Computed values

Crystal, Symmetry, Functional, Result
CaC2-II, C2/c, HSE12s, cell volume V 192.9 Å³; number of atoms in the cell 12
CuK2O7P2, "P-421m, No. 113", DFT-r2SCAN, cell volume V 357.1 Å³; number of atoms in the cell 24
CsFeO8W2, "P-3c1, No. 165", PBE+U, cell volume V (Z = 2) 493.0 Å³
CdCeSn2, "P4/mmm, No. 123", DFT-r2SCAN, cell volume V (Z = 1) 103.3 Å³
Ag2GaAlS4, I-4, DFT-HSE06, cell volume V 345.1 Å³; number of formula units Z 2
Pt2Se3Te, "C2/m, No. 12", rVV10, cell volume V (24 atoms) 550.6 Å³; volume per atom 22.94 Å³
MgCo10Zn4Si5, I4/m, DFT-r2SCAN, cell volume V 436.4 Å³; number of formula units Z 2
Al5Ir6Li, "Cmmm, No. 65", DFT-r2SCAN, cell volume V (Z = 2) 316.1 Å³; volume per atom 13.17 Å³